Computed values

PET-MAD-S 1.6 (machine-learned potential) gives Ba8SbAs3H4 [I4mm] a bulk modulus of 34 GPa.
HSE06 + SOC gives conduction electrons in orthorhombic AlCuSTe [I212121, #24] a highest power factor over relaxation time (with a coefficient of at least 100 microvolt per K, 900 K) of 11 ×10¹⁰ W/(m K² s).